Simulation summary

Task: estimate the r2SCAN with HSE06's shift result for amorphous Si37B33Al30 oxide (remark: a learned potential made the glass).
Answer: calculated Tauc gap 6.922 eV and refractive index at 633 nm 1.507

Task: estimate the r2SCAN with HSE06's shift result for amorphous Si72B13Ba9Y6 oxide (remark: a learned potential made the glass).
Answer: calculated Tauc gap 6.68 eV and refractive index at 633 nm 1.544

Task: estimate the r2SCAN with HSE06's shift result for amorphous Ta18.9Al7.5Ge5O68.6 (remark: a learned potential made the glass).
Answer: calculated Tauc gap 4.807 eV and refractive index at 633 nm 1.962

Task: estimate the r2SCAN with HSE06's shift result for amorphous GeAsTe (atomic ratio Ge:As:Te = 20:8:72) (remark: a learned potential made the glass; this method failed a lab check: Tauc gap, between like materials).
Answer: calculated Tauc gap 0.650 eV

Q: What does r2SCAN with HSE06's shift give for amorphous GeAsSe (atomic ratio Ge:As:Se = 33:23:44) (remark: a learned potential made the glass; this method failed a lab check: Tauc gap, between like materials)?
A: The calculated Tauc gap is 1.025 eV.

Q: What does r2SCAN with HSE06's shift give for amorphous Al33.3Mg14.3O28.8N23.6 (remark: a learned potential made the glass)?
A: The calculated Tauc gap is 3.820 eV and the refractive index at 633 nm is 1.870.

Task: estimate the r2SCAN with HSE06's shift result for amorphous Si67Ca19Ba14 oxynitride with 58% N (remark: a learned potential made the glass).
Answer: calculated Tauc gap 4.59 eV and refractive index at 633 nm 1.869

Task: estimate the r2SCAN with HSE06's shift result for amorphous Si29.5Sr11.7Al2.2O22.1N34.6 (remark: a learned potential made the glass).
Answer: calculated Tauc gap 4.465 eV and refractive index at 633 nm 1.863

Q: What does r2SCAN with HSE06's shift give for amorphous Hf15.3Ti12.3Zr5.7O66.7 (remark: a learned potential made the glass)?
A: The calculated Tauc gap is 4.309 eV and the refractive index at 633 nm is 2.224.

Q: What does r2SCAN with HSE06's shift give for amorphous Hf18.2Ta7Nb4.1Al2.6O68.1 (remark: a learned potential made the glass)?
A: The calculated Tauc gap is 4.297 eV and the refractive index at 633 nm is 2.122.

Task: estimate the r2SCAN with HSE06's shift result for glassy Sn₀.₄₄In₀.₂₁Ga₀.₁₈Al₀.₁₇O₁.₇₂ (remark: a learned potential made the glass).
Answer: calculated Tauc gap 2.674 eV and refractive index at 633 nm 1.974

Q: What does r2SCAN with HSE06's shift give for amorphous La13.9Hf9.5Si7Al6.2O63.3 (remark: a learned potential made the glass)?
A: The calculated Tauc gap is 5.813 eV and the refractive index at 633 nm is 1.901.

Task: estimate the r2SCAN with HSE06's shift result for amorphous Sn73In27 oxide (remark: a learned potential made the glass).
Answer: calculated Tauc gap 2.061 eV and refractive index at 633 nm 2.123

Task: estimate the r2SCAN with HSE06's shift result for amorphous Al49B39Si12 oxynitride with 35% N (remark: a learned potential made the glass).
Answer: calculated Tauc gap 5.179 eV and refractive index at 633 nm 1.758

Q: What does r2SCAN with HSE06's shift give for amorphous Hf17.5Y9.8Ti4.9Zr2.8O65 (remark: a learned potential made the glass)?
A: The calculated Tauc gap is 4.469 eV and the refractive index at 633 nm is 2.123.

Q: What does r2SCAN with HSE06's shift give for amorphous GeTeSe (atomic ratio Ge:Te:Se = 17:19:64) (remark: a learned potential made the glass; this method failed a lab check: Tauc gap, between like materials)?
A: The calculated Tauc gap is 1.250 eV.

Task: estimate the r2SCAN with HSE06's shift result for amorphous Ti18.5Al9.1La8.7O63.7 (remark: a learned potential made the glass).
Answer: calculated Tauc gap 4.406 eV and refractive index at 633 nm 2.106

Q: What does r2SCAN with HSE06's shift give for amorphous GeTeSe (atomic ratio Ge:Te:Se = 46:27:27) (remark: a learned potential made the glass; this method failed a lab check: Tauc gap, between like materials)?
A: The calculated Tauc gap is 0.564 eV.

Q: What does r2SCAN with HSE06's shift give for amorphous Si30Te70 (remark: a learned potential made the glass; this method failed a lab check: Tauc gap, between like materials)?
A: The calculated Tauc gap is 1.255 eV.

Task: estimate the r2SCAN with HSE06's shift result for amorphous Si26.6Na7.1Al3.8O62.5 (remark: a learned potential made the glass).
Answer: calculated Tauc gap 6.607 eV and refractive index at 633 nm 1.459

Task: estimate the r2SCAN with HSE06's shift result for amorphous Ta17.2Hf7.1Nb5.3O70.4 (remark: a learned potential made the glass).
Answer: calculated Tauc gap 4.639 eV and refractive index at 633 nm 2.103

Q: What does r2SCAN with HSE06's shift give for amorphous La66Hf17Zr17 oxide (remark: a learned potential made the glass)?
A: The calculated Tauc gap is 5.162 eV and the refractive index at 633 nm is 2.091.

Task: estimate the r2SCAN with HSE06's shift result for amorphous Hf21.6Si6.9La5.8O65.7 (remark: a learned potential made the glass).
Answer: calculated Tauc gap 5.734 eV and refractive index at 633 nm 1.981

Q: What does r2SCAN with HSE06's shift give for amorphous Ge31S36Se33 (remark: a learned potential made the glass; this method failed a lab check: Tauc gap, between like materials)?
A: The calculated Tauc gap is 1.667 eV.